First-principles data

At the r2SCAN level, BO4ScSr (Pnma) (at 300 K) shows a median phonon group velocity (heat-carrying modes, κ_max direction) of 2.6 km/s and a median τ of heat-carrying phonons along the κ_max direction of 6.1 ps.
At the r²SCAN+rVV10 level, AgAl5Te8 (P-42m) (at 300 K) shows a median phonon group velocity (heat-carrying modes, κ_max direction) of 1.1 km/s and a median τ of heat-carrying phonons along the κ_max direction of 19 ps.
At the r²SCAN+rVV10 level, InGaSeS2 (Cmc21) (at 600 K) shows a median phonon group velocity (heat-carrying modes, minimum-κ direction) of 1.4 km/s and a median phonon scattering time for heat-carrying modes in the direction of poorest heat conduction of 35 ps.
At the r²SCAN+rVV10 level, AuSeO3 (P-1) (at 300 K) shows a median phonon group velocity (heat-carrying modes, minimum-κ direction) of 0.86 km/s and a median phonon scattering time for heat-carrying modes in the direction of poorest heat conduction of 8.7 ps.
According to r²SCAN+U, MnGeTeO6 (P-31c) (at 600 K) has a median phonon group velocity (heat-carrying modes, κ_max direction) of 2.9 km/s and a median τ of heat-carrying phonons along the κ_max direction of 4.4 ps.
According to r2SCAN, Al2Ba3N4 (Pnna) (at 300 K) has a median phonon group velocity (heat-carrying modes, κ_max direction) of 2.7 km/s and a median τ of heat-carrying phonons along the κ_max direction of 1.3 ps.
According to r²SCAN+rVV10, Al2SeTe2 (Imm2) (at 300 K) has a median phonon group velocity (heat-carrying modes, minimum-κ direction) of 1.2 km/s and a median phonon scattering time for heat-carrying modes in the direction of poorest heat conduction of 34 ps.
At the r²SCAN+rVV10 level, DySI (Pmmn) (at 300 K) shows a median phonon group velocity (heat-carrying modes, κ_max direction) of 1.3 km/s and a median τ of heat-carrying phonons along the κ_max direction of 9.2 ps.
At the r2SCAN level, yavapaiite-type BaGeO8P2 (C2/m) (at 300 K) shows a median phonon group velocity (heat-carrying modes, κ_max direction) of 2.7 km/s and a median τ of heat-carrying phonons along the κ_max direction of 1.7 ps.
According to r²SCAN+rVV10, FRhS (P3m1) (at 600 K) has a median phonon group velocity (heat-carrying modes, κ_max direction) of 2.8 km/s and a median τ of heat-carrying phonons along the κ_max direction of 6.8 ps.
At the r²SCAN+rVV10 level, GeHK (P21/m) (at 300 K) shows a median phonon group velocity (heat-carrying modes, κ_max direction) of 1.8 km/s and a median τ of heat-carrying phonons along the κ_max direction of 7.6 ps.
According to r²SCAN+rVV10, Ba3In2P4 (Pnnm) (at 300 K) has a median phonon group velocity (heat-carrying modes, minimum-κ direction) of 1.2 km/s and a median phonon scattering time for heat-carrying modes in the direction of poorest heat conduction of 23 ps.
According to r2SCAN, AuS3ScSn (Cmcm) (at 300 K) has a median phonon group velocity (heat-carrying modes, minimum-κ direction) of 1.3 km/s and a median phonon scattering time for heat-carrying modes in the direction of poorest heat conduction of 43 ps.
According to r²SCAN+rVV10, Se2W (P63mc) (at 600 K) has a median phonon group velocity (heat-carrying modes, κ_max direction) of 2.3 km/s and a median τ of heat-carrying phonons along the κ_max direction of 23 ps.
According to r²SCAN+rVV10, MnPt3Se8 (R-3m) (at 600 K) has a median phonon group velocity (heat-carrying modes, minimum-κ direction) of 0.98 km/s and a median phonon scattering time for heat-carrying modes in the direction of poorest heat conduction of 42 ps.
At the r²SCAN+rVV10 level, Bi2O4Sr (C2/m) (at 300 K) shows a median phonon group velocity (heat-carrying modes, minimum-κ direction) of 1.1 km/s and a median phonon scattering time for heat-carrying modes in the direction of poorest heat conduction of 26 ps.